We ran DFT-LDA on Cu2Sb-type manganese aluminum germanide (P4/nmm, tetragonal) and found that its magnetic moment is 1.97 μB/formula unit. When tetragonal TiTaCd2 (P4/mmm, tetragonal) is calculated with HSE06 hybrid DFT (remark: doubtful: the cell isn't fully relaxed; another spin order may be lower), the total spin moment per formula unit is 0.85 μB.